Simulation summary

SnFeLaO5 (Pna2_1, #33)
functional: r²SCAN+U+rVV10
net magnetic moment: 0.00 μB per formula unit

Pt3CrSr2As4 (P-4m2, #115)
functional: DFT (r2SCAN)
net magnetic moment: 0.00 μB per formula unit

IrNi6Au (P4/mmm)
functional: DFT (LDA)
remark: another spin order may be lower
net magnetic moment: 1.74 μB per formula unit

PbTlLiO4 (Imma, #74)
functional: hybrid DFT (HSE06)
net magnetic moment: 0.00 μB per formula unit

V5Sb3P (P6_3/mcm, #193)
functional: DFT-PBE
remark: another spin order may be lower
net magnetic moment: 3.01 μB per formula unit

Mg2Cu2Se2S (P3m1, #156)
functional: HSEsol
net magnetic moment: 0.00 μB per formula unit

CrY6Te2 (P-62m, #189)
functional: r²SCAN+rVV10
net magnetic moment: 0.00 μB per formula unit

SnZn3Cs2P4 (Cm, #8)
functional: r²SCAN+rVV10
net magnetic moment: 0.00 μB per formula unit

InIr2LaN (Cmcm, #63)
functional: DFT (r2SCAN)
net magnetic moment: 0.00 μB per formula unit

RbPrTe4 (P4/nbm)
functional: DFT (r2SCAN)
remark: 4f moments left out
net magnetic moment: 0.00 μB per formula unit

NiV2O5 (P-1)
functional: r²SCAN+U
remark: the magnetic order is undecided
net magnetic moment: 2.0 μB per formula unit

Ba2NiN2 (I4/mmm)
functional: DFT-PBEsol
remark: other calculations of this phase find no net moment
net magnetic moment: 1.92 μB per formula unit

TaFeO4 (I-4m2, #119)
functional: PBEsol+SOC
net magnetic moment: 0.00 μB per formula unit

Al2Cu5Pt8 (I-4, #82)
functional: DFT (r2SCAN)
net magnetic moment: 0.00 μB per formula unit

LiCoMoO4 (P4122)
functional: DFT (r2SCAN)
remark: another spin order may be lower
net magnetic moment: 2.00 μB per formula unit

Al2O5C (Pbam, #55)
functional: r²SCAN+rVV10
net magnetic moment: 0.00 μB per formula unit

PdMn (Pm-3m, #221)
functional: B3LYP
remark: in its own antiferromagnetic order
net magnetic moment: 0.00 μB per formula unit

CsTlO4C (P-6, #174)
functional: DFT (r2SCAN)
net magnetic moment: 0.00 μB per formula unit

TcNbO6 (R3, #146)
functional: r²SCAN+rVV10
net magnetic moment: 0.00 μB per formula unit

Nb16Ba5O25 (I4/mmm, #139)
functional: DFT (r2SCAN)
net magnetic moment: 0.00 μB per formula unit

zinc-blende InP (F-43m)
functional: HSE06+D3
net magnetic moment: 0.00 μB per formula unit

Ir3Fe (P4/mmm, #123)
functional: LDA+SOC
net magnetic moment: 0.00 μB per formula unit

BaMnH2Cl8 (C2/m)
functional: r²SCAN+U+rVV10
net magnetic moment: 0.00 μB per formula unit

Be(N3)Br (P21/c)
functional: DFT (r2SCAN)
net magnetic moment: 0.00 μB per formula unit

GaInCs2F6 (Fm-3m, #225)
functional: DFT (r2SCAN)
net magnetic moment: 0.00 μB per formula unit

FeSc2CaSe6 (R-3, #148)
functional: WC
remark: another spin order may be lower
net magnetic moment: 3.60 μB per formula unit

RuMo (P-3m1, #164)
functional: DFT (r2SCAN)
net magnetic moment: 0.00 μB per formula unit

Mo2AuBiO8 (C2/m, #12)
functional: r²SCAN+rVV10
net magnetic moment: 0.00 μB per formula unit

Ca3Al6(BO3)8 (R3)
functional: DFT (r2SCAN)
net magnetic moment: 0.00 μB per formula unit

Rh4Mn (I4/m, #87)
functional: DFT (r2SCAN)
net magnetic moment: 0.00 μB per formula unit

As5S6Cl7 (P1, #1)
functional: r²SCAN+D4
net magnetic moment: 0.00 μB per formula unit

TiMn3Mg2S8 (C2/m, #12)
functional: DFT (r2SCAN)
net magnetic moment: 3.56 μB per formula unit